DFT results

r2SCAN gives Ba7SrCu7CoO24 [R3m, rhombohedral] a D(EF) of 0.62 per eV per atom.